Calculated properties

r²SCAN+U+rVV10 gives NiSO₄ (P2₁/m) (evaluated at temperature T = 600 K) a lattice heat conductivity of 3.0 W/m·K, an isotope-pure lattice thermal conductivity (LTC) of 3.0 W/m·K, a κ_lat (grain size 100 nm) of 2.6 W/m·K, a thermal diffusivity of the lattice of 0.97 mm²/s, a volumetric specific heat at constant volume of 3.11 MJ/(m³ K) and an anharmonic linewidth/frequency (heat-capacity-weighted, %) of 4.2.
r²SCAN predicts that Cd₂MgO₃ (Cc) (evaluated at temperature T = 300 K) has a phonon thermal conductivity along the a axis of 8.7 W/m·K, a lattice thermal conductivity along [010] of 7.1 W/m·K and a κL,c of 8.6 W/m·K.